Computed values

[r²SCAN+rVV10] trigonal LaMg2Bi2 [No. 164]: perceptual lightness L* = 71, CIE a* = -1, b* (CIELAB color) = 2, metric chroma C*ab = 2
[r²SCAN] tetragonal Pu2TcAu [No. 123]: perceptual lightness L* = 81, CIE a* = 1, b* (CIELAB color) = 0.00, metric chroma C*ab = 1
[r²SCAN] rhombohedral Ti2Fe3Ge2 [No. 160]: perceptual lightness L* = 77, CIE a* = 0.00, b* (CIELAB color) = 0.00, metric chroma C*ab = 0.00
[r²SCAN+rVV10] Na6TlSb4 [C2/c]: perceptual lightness L* = 70, CIE a* = 0.00, b* (CIELAB color) = 0.00, metric chroma C*ab = 1
[r²SCAN] orthorhombic ScCu6Al6 [No. 71]: perceptual lightness L* = 80, CIE a* = 1, b* (CIELAB color) = 2, metric chroma C*ab = 2
[r²SCAN] IrGaGe [F-43m]: perceptual lightness L* = 74, CIE a* = 7, b* (CIELAB color) = -7, metric chroma C*ab = 10
[r²SCAN] Sr2Pd4Zn3Ge [P-4m2]: perceptual lightness L* = 83, CIE a* = 0.00, b* (CIELAB color) = 7, metric chroma C*ab = 7
[r²SCAN] Y4GaGe3 [Pmm2]: perceptual lightness L* = 71, CIE a* = -2, b* (CIELAB color) = -2, metric chroma C*ab = 3